DFT results

When lanthanum thorium manganese carbide (LaTh2Mn3C6) in Amm2, #38 (double counting: fixed, bands: r2scan, kelvin: 600) is calculated with r2SCAN+DMFT at 600 K with a fixed double counting, the percentage of magnetic-ion-derived states at the poorer edge of the DMFT gap Eg, reported as 0 if Eg is zero or set by a wide band is 0.00 %.
When VMo3 in Fm-3m is calculated with r2SCAN+DMFT at 600 K with a fixed double counting, the percentage of magnetic-ion-derived states at the poorer edge of the DMFT gap Eg, reported as 0 if Eg is zero or set by a wide band is 0.00 %.
We ran PBEsol+DMFT at 600 K with a fixed double counting on orthorhombic TiNiSi in Pnma and found that its percentage of magnetic-ion-derived states at the poorer edge of the DMFT gap Eg, reported as 0 if Eg is zero or set by a wide band is 0.00 %.
When iron cobalt antimonide (Fe2Co3Sb) in P-3m1, #164 (double counting: fixed, bands: pbesol, kelvin: 600) is calculated with PBEsol+DMFT at 600 K with a fixed double counting, the percentage of magnetic-ion-derived states at the poorer edge of the DMFT gap Eg, reported as 0 if Eg is zero or set by a wide band is 0.00 % and the DMFT average long-lived local moment per Fe atom is 2.62 Bohr magnetons.
When FeCo2Rh3 intermetallic in Cmmm, #65 (double counting: fixed, bands: pbesol, kelvin: 600) is calculated with PBEsol+DMFT at 600 K with a fixed double counting, the percentage of magnetic-ion-derived states at the poorer edge of the DMFT gap Eg, reported as 0 if Eg is zero or set by a wide band is 0.00 % and the DMFT average long-lived local moment per Fe atom is 2.78 Bohr magnetons.
We ran PBEsol+DMFT at 600 K with a fixed double counting on iron oxide (FeO2) in P42/mnm, #136 (double counting: fixed, bands: pbesol, kelvin: 600) and found that its percentage of magnetic-ion-derived states at the poorer edge of the DMFT gap Eg, reported as 0 if Eg is zero or set by a wide band is 0.00 % and its DMFT average long-lived local moment per Fe atom is 1.71 Bohr magnetons.
When titanium iron arsenide (TiFeAs) in P-62m, #189 is calculated with r2SCAN+DMFT at 600 K with a fixed double counting, the percentage of magnetic-ion-derived states at the poorer edge of the DMFT gap Eg, reported as 0 if Eg is zero or set by a wide band is 0.00 % and the DMFT average long-lived local moment per Fe atom is 1.12 Bohr magnetons.
We ran r2SCAN+DMFT at 600 K on monoclinic MoO2 (double counting: following, bands: r2scan, kelvin: 600) and found that its percentage of magnetic-ion-derived states at the poorer edge of the DMFT gap Eg, reported as 0 if Eg is zero or set by a wide band is 0.00 %.
We ran PBEsol+DMFT at 600 K on MnFe6In4SnO18 in P312, #149 (double counting: following, kelvin: 600) and found that its percentage of magnetic-ion-derived states at the poorer edge of the DMFT gap Eg, reported as 0 if Eg is zero or set by a wide band is 0.00 %.
We ran r2SCAN+DMFT at 600 K with a fixed double counting on Cr2AlC MAX phase in P63/mmc, #194 (double counting: fixed, bands: r2scan, kelvin: 600) and found that its percentage of magnetic-ion-derived states at the poorer edge of the DMFT gap Eg, reported as 0 if Eg is zero or set by a wide band is 0.00 %.
We ran r2SCAN+DMFT at 600 K with a fixed double counting on yttrium scandium iron germanide (Y2ScFeGe3) in C2/m, #12 (double counting: fixed, bands: r2scan, kelvin: 600) and found that its percentage of magnetic-ion-derived states at the poorer edge of the DMFT gap Eg, reported as 0 if Eg is zero or set by a wide band is 0.00 % and its DMFT average long-lived local moment per Fe atom is 0.98 Bohr magnetons.
When Ba5Mo3Tc2O15 in R-3m (double counting: following, bands: r2scan, kelvin: 600) is calculated with r2SCAN+DMFT at 600 K, the percentage of magnetic-ion-derived states at the poorer edge of the DMFT gap Eg, reported as 0 if Eg is zero or set by a wide band is 0.00 %.
When CuZnCr4Se8 in F-43m is calculated with PBEsol+DMFT at 600 K with a fixed double counting, the percentage of magnetic-ion-derived states at the poorer edge of the DMFT gap Eg, reported as 0 if Eg is zero or set by a wide band is 0.00 %.
We ran r2SCAN+DMFT at 600 K with a fixed double counting on Cu2CoSiO5 in C2/m, #12 (double counting: fixed, bands: r2scan, kelvin: 600) and found that its percentage of magnetic-ion-derived states at the poorer edge of the DMFT gap Eg, reported as 0 if Eg is zero or set by a wide band is 14 %.